DFT (r2SCAN) run on Fe2Be (space group I4/mmm, No. 139) finished: mean energy of a set of vacancies = 1.50 eV